Simulation summary

When the Ca-Gd-Al compound Ca3Gd2Al9 (space group R3m) is calculated with PBE+U, the magnetic moment per formula unit is 0.00 μB.
When HgIn4P4S (space group R3m) is calculated with r2SCAN+rVV10, the net magnetic moment is 0.00 μB/formula unit.
We ran DFT (r2SCAN) on V14Cd3C7 (vanadium cadmium carbide) (space group R3m) and found that its magnetic moment per formula unit is 0.00 μB.
We ran DFT (r2SCAN) on AlB2-type ZrB2 (space group P6/mmm) and found that its magnetic moment per formula unit is 0.00 μB.
When InSbSe (space group Pm) is calculated with DFT (r2SCAN), the net moment per formula unit is 0.00 μB.
When CuAl2-type Zr2Ni is calculated with DFT (r2SCAN), the total spin moment is 0.00 μB/formula unit.
When BaAl2C2 (barium aluminum carbide) (space group P-3m1) is calculated with DFT (r2SCAN), the net magnetisation per formula unit is 0.00 μB.
We ran DFT (r2SCAN) on Ba3Sc2O7 (barium scandium oxide) (space group I4/mmm) (remark: the magnetic order is undecided) and found that its total magnetic moment per formula unit is 2.00 μB.
When SrRh6As4 (space group I4mm) is calculated with DFT (r2SCAN), the total spin moment is 0.00 μB/formula unit.
When Ir2GaB (space group Cmcm) is calculated with DFT (r2SCAN), the magnetic moment is 0.00 μB per formula unit.
We ran r2SCAN+rVV10 on the Ti-Mn-Fe-Ru compound Ti2MnFeRu4 (space group I4/mmm) (remark: another spin order may be lower) and found that its total spin moment is 7.24 μB per formula unit.
When cubic CsSrCl3 (space group Pm-3m) is calculated with DFT (r2SCAN), the net moment is 0.00 μB/formula unit.
We ran r2SCAN+rVV10 on the Lu-Ga compound Lu5Ga3 (space group P63/mcm) and found that its total spin moment is 0.00 μB per formula unit.
When LiFe2Rh2P12 (space group C2/m) is calculated with DFT (r2SCAN), the net magnetic moment is 0.00 μB per formula unit.
When the Ta-Nb-Au compound TaNbAu2 (space group P4mm) is calculated with DFT (r2SCAN) (remark: the magnetic order is undecided), the magnetic moment per formula unit is 0.00 μB.
When Ba2HfMnO6 (barium hafnium manganese oxide) (space group Fm-3m) is calculated with MN15-L (remark: not the ground state), the total spin moment is 3.0 μB per formula unit.